First-principles data

columbite-type zinc metavanadate / r2SCAN meta-GGA / elastic constant C44 70.3 GPa / elastic constant C55 90.7 GPa / elastic constant C66 31.5 GPa
monoclinic strontium tetrafluoroborate (Sr(BF4)2) (space group C2/m, no. 12) / r2SCAN meta-GGA / elastic constant C44 8.6 GPa / elastic constant C55 27.0 GPa / elastic constant C66 4.5 GPa / elastic constant C15 -5.4 GPa / elastic constant C25 -6.1 GPa / elastic constant C35 5.6 GPa
Fe2Ge3 (space group Pcca) / r2SCAN meta-GGA / elastic constant C11 201 GPa / elastic constant C12 69.2 GPa / elastic constant C13 56.5 GPa / elastic constant C22 212 GPa / elastic constant C23 57.3 GPa / elastic constant C33 197 GPa
orthorhombic BaLaSi2 (space group Cmcm, no. 63) / r2SCAN meta-GGA / elastic constant C44 24.9 GPa / elastic constant C55 53.6 GPa / elastic constant C66 32.4 GPa
cubic Ba6In2N (space group Fm-3m, no. 225) / r2SCAN meta-GGA / elastic constant C11 28.1 GPa / elastic constant C12 16.2 GPa / elastic constant C44 14.7 GPa
hexagonal La3CoIn3Si2 (space group P-62m, no. 189) / r2SCAN meta-GGA / elastic constant C11 115 GPa / elastic constant C12 40.7 GPa / elastic constant C13 49.5 GPa / elastic constant C33 132 GPa / elastic constant C44 64.1 GPa
NaAl(SO4)2 (space group C2/m) / r2SCAN meta-GGA / elastic constant C44 35.9 GPa / elastic constant C55 21.6 GPa / elastic constant C66 56.8 GPa / elastic constant C15 -9.5 GPa / elastic constant C25 -10.8 GPa / elastic constant C35 -7.8 GPa
monoclinic MgFe2Cr3O8 (space group Cm, no. 8) / r2SCAN+U / elastic constant C46 23.1 GPa
Ca2PtAuN (space group P4/mmm) / r2SCAN meta-GGA / elastic constant C11 127 GPa / elastic constant C12 30.3 GPa / elastic constant C13 60.0 GPa / elastic constant C33 292 GPa / elastic constant C44 31.2 GPa / elastic constant C66 31.9 GPa
monoclinic lithium metaphosphate (LiPO3) (space group P21/c, no. 14) / r2SCAN meta-GGA / elastic constant C11 91.1 GPa / elastic constant C12 12.3 GPa / elastic constant C13 28.0 GPa / elastic constant C22 80.6 GPa / elastic constant C23 13.7 GPa / elastic constant C33 47.6 GPa
orthorhombic YInGaSn (space group Pmmm, no. 47) / r2SCAN meta-GGA / elastic constant C44 35.5 GPa / elastic constant C55 28.8 GPa / elastic constant C66 35.0 GPa
rhombohedral Ir2AuSi4 (space group R-3m, no. 166) / r2SCAN meta-GGA (remark: elastically unstable) / elastic constant C11 180 GPa / elastic constant C12 150 GPa / elastic constant C13 89.6 GPa / elastic constant C33 389 GPa / elastic constant C44 -2.1 GPa / elastic constant C14 -3.3 GPa